According to DFT (r2SCAN), Ag4Mg3Sn2 in No. 12 has a formation energy of -0.05 eV/atom.

According to r²SCANh, rhombohedral BiFeO3 has a formation energy of -1.53 eV/atom.

According to vdW-DF-cx, AlCdSbSe in No. 160 has a formation energy of -0.38 eV/atom.

At the hybrid DFT (HSE06) level, Cu3NaO6Sn2 in No. 12 shows a formation energy of -1.27 eV/atom.